Simulation summary

Compound	Space group	Theory	Remark	Net magnetic moment [μB/formula unit]
monoclinic InPd3As3	Pm	r²SCAN+rVV10	-	0.00
KCaAlF6	P312	r²SCAN	-	0.00
tetragonal Fe8Ge2Si9	P-4c2	r²SCAN	-	0.00
tetragonal NbVO4	P-4m2	PBEsol	another spin order may be lower	1.98
tetragonal SnZn2S4	I-4	r²SCANh	-	0.00
purple bronze Mo6TlO17	-	r²SCAN+U	-	0.00
tetragonal Rh2PrSi2	I4/mmm	r²SCAN	4f moments left out	0.00
Rh2O3(II)-type Al2O3	-	HSE06	-	0.00
tetragonal Ru5FeTa2B2	P4/mbm	r²SCAN	-	0.00
cubic TlNbZr2	Fm-3m	PBE	-	0.00
rhombohedral RuCrCl3Br3	R3	r²SCAN+rVV10	other calculations of this phase find no net moment	2.0
orthorhombic AuNi5	Cmmm	r²SCAN	-	3.63